According to DFT-LDA, a (11-20)-oriented CuPt-ordered InGaSb2 surface (R3m, rhombohedral) (t_film = 8.9 Å) has a surface ionisation energy of 4.74 eV.
According to r²SCAN, BiSbO3 (Imma, orthorhombic) has a ρ_calc of 7.02 g cm⁻³ and a cohesive energy per atom of 4.01 eV/atom.